First-principles data

With r2SCAN+rVV10, we obtain for Y2TiSnO6 in P2_1/m, #11 a volume per atom of 14.1 Å^3/atom.

With LDA, we obtain for Cd3S2Se in Immm, #71 a volume per atom of 20.3 Å^3/atom.

Calculations on In7P2As3Sb2 in R3m, #160 with PET-OMat-S (machine-learned potential) yield a volume per atom of 30.6 Å^3/atom.

Calculations on TiSnSe4 in C2/m, #12 with r2SCAN+rVV10 yield a volume per atom of 24.4 Å^3/atom.